* Ti2CN [P4/mmm]: PET-MAD-S 1.6 (machine-learned potential) conventional cell volume 39.53 Å³, number of atoms in the cell 4
* Cs2SnI6 [Fm-3m]: PET-MAD-S 1.6 (machine-learned potential) conventional cell volume (36 atoms) 1617 Å³, volume per atom 44.93 Å³
* Cr2UO6 [P-31m]: r2SCAN meta-GGA conventional cell volume 99.81 Å³, number of atoms in the cell 9, volume per atom 11.09 Å³
* Pd2In3 [P-3m1]: PET-OMAD-S (machine-learned potential) conventional cell volume (Z = 1) 98.14 Å³
* Pd4Ag5 [Immm]: DFT (PBEsol) conventional cell volume 281.1 Å³, number of atoms in the cell 18
* D019 La3Al: r2SCAN meta-GGA conventional cell volume (Z = 2) 247.4 Å³
* L10 PtNi [P4/mmm]: SCAN (remark: doubtful) conventional cell volume 25.69 Å³, number of formula units Z 1, volume per atom 12.85 Å³
* TaGaB [P2_1/m]: MACE-MPA-0 (machine-learned potential) conventional cell volume (6 atoms) 76.19 Å³
* Bi2TiO5 [Cmc21]: HSE06 hybrid DFT conventional cell volume 513.0 Å³, number of formula units Z 4, volume per atom 16.03 Å³
* Li2MgZnP2 [I-42d]: r²SCANh conventional cell volume 400.3 Å³, number of atoms in the cell 24
* Ni2PCl [P-4m2]: DFT-LDA conventional cell volume (Z = 1) 57.88 Å³, volume per atom 14.47 Å³
* CsCl-type CoGa: PET-OMat-S (machine-learned potential) conventional cell volume (2 atoms) 23.96 Å³